Computed values

1. Ga₃RhY₂ [P6₃/mmc]: r²SCAN V/N 18.7 Å3/atom
2. SnZnBeGeP₄ [I-4], temperature: 300: Boltzmann equation in r²SCAN orientationally averaged κ_lat at 300 K from r2SCAN 28.6 W m-1 K-1, lowest directional κL at 300 K (r2SCAN, phonon BTE) 28.20 W m-1 K-1, κL,max/κL,min at 300 K (r2SCAN, BTE) 1.02, average phonon linewidth-to-frequency ratio at 300 K from the Boltzmann transport equation with r2SCAN 0.42 %, Wigner coherence term as a fraction of the total lattice thermal conductivity at 300 K (r2SCAN, Boltzmann transport) 0.20 %
3. α-Al2O3 [R-3c], F on O's site next to Ge on Al's site: r²SCAN (remark: some electrons of F_O–Ge_Al(-3) may be the host's own) metastable (-3/-2) level relative to the valence band maximum 6.50 eV
4. Al₂Au₂AgY [P-3m1]: r²SCAN g(EF) 0.40 per eV per atom
5. SrRa₂Po₃ [P-3m1]: r²SCAN directional harmonic mean hole mass ⟨1/mh*⟩⁻¹ 0.386 m_0, GH 15.84 GPa, Hill Young's modulus EH 39.81 GPa, single-crystal elastic constant C11 46.57 GPa, single-crystal elastic constant C12 14.54 GPa
6. WIn₃N₅ [P2₁]: r²SCAN density ρ 6.62 g/cm³, formation energy with respect to competing phases 77 meV per atom, E_coh 4.49 eV per atom
7. CmO2 [Fm-3m], Cl substituting for O, 1 in 16: HSE06 total magnetic moment per cell 49 Bohr magnetons, largest atomic spin magnetic moment 6.270 Bohr magnetons
8. Zn2SnGeSb4 [I-4]: HSE06 V/N 30.2 Å3/atom